Simulation summary

r2SCAN gives V3Cr8Al [#156] (remark: metallic, and in good metals electrons carry most of the heat) a B/G of 2.75, a longitudinal sound velocity vL of 7.19 km s⁻¹, a transverse sound velocity of 3.56 km s⁻¹, a Debye sound velocity vD of 3.99 km s⁻¹, a Debye temperature (ΘD) of 514 K and a κL,min of 1.5 W m-1 K-1. r2SCAN+rVV10 predicts that TeSe2 [#5] has a B/G of 1.64, a longitudinal sound velocity vL of 2.70 km s⁻¹, a transverse sound velocity of 1.56 km s⁻¹, a Debye sound velocity vD of 1.73 km s⁻¹, a Debye temperature (ΘD) of 168 K and a κL,min of 0.34 W m-1 K-1.